When the yttrium gallium silicide Y2Ga3Si in Pmm2, #25 is calculated with DFT-r2SCAN, the superconducting gap Δ is 0.14 meV, the London magnetic penetration depth is 59 nm, the coherence length is 650 nm, the phonon-enhanced Sommerfeld coefficient is 6.5 mJ/(K² mol of formula units), the N(E_F) for both spins is 0.30 per eV per atom and the unscreened plasma energy ħω_pl is 4.1 eV. We ran PBEsol + spin-orbit coupling on CuAl2-type NiTa2 in I4/mcm, #140 and found that its superconducting gap Δ is 0.43 meV, its relative spread of the superconducting gap is 42 %, its London magnetic penetration depth is 68 nm, its coherence length is 82 nm, its phonon-enhanced Sommerfeld coefficient is 12 mJ/(K² mol of formula units) and its N(E_F) for both spins is 1.08 per eV per atom. When the zirconium platinum antimonide Zr6PtSb2 in P-62m, #189 is calculated with DFT-r2SCAN, the superconducting gap Δ is 0.047 meV, the London magnetic penetration depth is 72 nm, the coherence length is 1200 nm, the phonon-enhanced Sommerfeld coefficient is 20 mJ/(K² mol of formula units), the N(E_F) for both spins is 0.67 per eV per atom and the unscreened plasma energy ħω_pl is 3.2 eV. We ran DFT-r2SCAN on the niobium silicide Nb2Si in I4/mcm, #140 and found that its superconducting gap Δ is 0.049 meV, its London magnetic penetration depth is 71 nm, its coherence length is 1000 nm, its phonon-enhanced Sommerfeld coefficient is 5.7 mJ/(K² mol of formula units), its N(E_F) for both spins is 0.58 per eV per atom and its unscreened plasma energy ħω_pl is 3.3 eV. We ran DFT-r2SCAN on La2Zn7In in P-4m2 and found that its superconducting gap Δ is 0.37 meV, its relative spread of the superconducting gap is 35 %, its London magnetic penetration depth is 56 nm, its coherence length is 170 nm, its phonon-enhanced Sommerfeld coefficient is 24 mJ/(K² mol of formula units) and its N(E_F) for both spins is 0.61 per eV per atom. When intermetallic Sc3Mg3PdPt2 in P-62m, #189 is calculated with PBEsol + spin-orbit coupling, the superconducting gap Δ is 0.40 meV, the relative spread of the superconducting gap is 29 %, the London magnetic penetration depth is 93 nm, the coherence length is 72 nm, the phonon-enhanced Sommerfeld coefficient is 36 mJ/(K² mol of formula units) and the N(E_F) for both spins is 0.97 per eV per atom. We ran DFT-r2SCAN on InN2STi4 in P-6m2, #187 and found that its superconducting gap Δ is 0.13 meV, its London magnetic penetration depth is 65 nm, its coherence length is 420 nm, its phonon-enhanced Sommerfeld coefficient is 14 mJ/(K² mol of formula units), its N(E_F) for both spins is 0.51 per eV per atom and its unscreened plasma energy ħω_pl is 3.6 eV. We ran PBEsol + spin-orbit coupling on ThRuSi3 in I4mm and found that its superconducting gap Δ is 0.036 meV, its London magnetic penetration depth is 65 nm, its coherence length is 2000 nm, its phonon-enhanced Sommerfeld coefficient is 6.2 mJ/(K² mol of formula units), its N(E_F) for both spins is 0.38 per eV per atom and its unscreened plasma energy ħω_pl is 3.6 eV. We ran DFT-r2SCAN on GeLa2Ni4P3 in P-4m2, #115 and found that its superconducting gap Δ is 0.38 meV, its relative spread of the superconducting gap is 130 %, its London magnetic penetration depth is 67 nm, its coherence length is 130 nm, its phonon-enhanced Sommerfeld coefficient is 21 mJ/(K² mol of formula units) and its N(E_F) for both spins is 0.55 per eV per atom. When the tin selenide Sn2Se3 in P-3m1, #164 is calculated with PBEsol + spin-orbit coupling, the superconducting gap Δ is 0.42 meV, the relative spread of the superconducting gap is 63 %, the London magnetic penetration depth is 77 nm, the coherence length is 160 nm, the phonon-enhanced Sommerfeld coefficient is 7.2 mJ/(K² mol of formula units) and the N(E_F) for both spins is 0.35 per eV per atom. When the nickel platinum silicide NiPtSi2 in P21/m, #11 is calculated with DFT-r2SCAN, the superconducting gap Δ is 0.082 meV, the London magnetic penetration depth is 50 nm, the coherence length is 970 nm, the phonon-enhanced Sommerfeld coefficient is 5.4 mJ/(K² mol of formula units), the N(E_F) for both spins is 0.40 per eV per atom and the unscreened plasma energy ħω_pl is 4.7 eV. We ran DFT-r2SCAN on the scandium telluride ScTe2 in Immm, #71 and found that its superconducting gap Δ is 0.069 meV, its London magnetic penetration depth is 60 nm, its coherence length is 1600 nm, its phonon-enhanced Sommerfeld coefficient is 2.9 mJ/(K² mol of formula units), its N(E_F) for both spins is 0.28 per eV per atom and its unscreened plasma energy ħω_pl is 4.0 eV. When the zirconium niobium phosphide ZrNbP in Pnma, #62 is calculated with DFT-r2SCAN, the superconducting gap Δ is 0.030 meV, the London magnetic penetration depth is 71 nm, the coherence length is 2000 nm, the phonon-enhanced Sommerfeld coefficient is 4.3 mJ/(K² mol of formula units), the N(E_F) for both spins is 0.45 per eV per atom and the unscreened plasma energy ħω_pl is 3.3 eV. We ran DFT-r2SCAN on the titanium niobium carbide TiNbC2 in P4/mmm, #123 and found that its superconducting gap Δ is 0.74 meV, its relative spread of the superconducting gap is 69 %, its London magnetic penetration depth is 41 nm, its coherence length is 130 nm, its phonon-enhanced Sommerfeld coefficient is 4.4 mJ/(K² mol of formula units) and its N(E_F) for both spins is 0.30 per eV per atom. When Sc2MgGa2 in P4/mbm is calculated with DFT-r2SCAN, the superconducting gap Δ is 0.058 meV, the London magnetic penetration depth is 67 nm, the coherence length is 980 nm, the phonon-enhanced Sommerfeld coefficient is 10 mJ/(K² mol of formula units), the N(E_F) for both spins is 0.63 per eV per atom and the unscreened plasma energy ħω_pl is 3.5 eV. When the titanium carbide Ti4C3 in C2/m, #12 is calculated with DFT-r2SCAN, the superconducting gap Δ is 0.023 meV, the London magnetic penetration depth is 71 nm, the coherence length is 2400 nm, the phonon-enhanced Sommerfeld coefficient is 8.0 mJ/(K² mol of formula units), the N(E_F) for both spins is 0.36 per eV per atom and the unscreened plasma energy ħω_pl is 3.2 eV. We ran DFT-r2SCAN on the strontium palladium arsenide SrPdAs in P63/mmc, #194 and found that its superconducting gap Δ is 0.16 meV, its relative spread of the superconducting gap is 53 %, its London magnetic penetration depth is 52 nm, its coherence length is 500 nm, its phonon-enhanced Sommerfeld coefficient is 6.4 mJ/(K² mol of formula units) and its N(E_F) for both spins is 0.60 per eV per atom. When Nb7Ru in I4/mmm is calculated with DFT-r2SCAN, the superconducting gap Δ is 0.20 meV, the relative spread of the superconducting gap is 36 %, the London magnetic penetration depth is 37 nm, the coherence length is 410 nm, the phonon-enhanced Sommerfeld coefficient is 23 mJ/(K² mol of formula units) and the N(E_F) for both spins is 0.81 per eV per atom. When intermetallic Zr12InAl3 in P4/mmm, #123 is calculated with DFT-r2SCAN, the superconducting gap Δ is 0.11 meV, the London magnetic penetration depth is 69 nm, the coherence length is 490 nm, the phonon-enhanced Sommerfeld coefficient is 37 mJ/(K² mol of formula units), the N(E_F) for both spins is 0.68 per eV per atom and the unscreened plasma energy ħω_pl is 3.4 eV.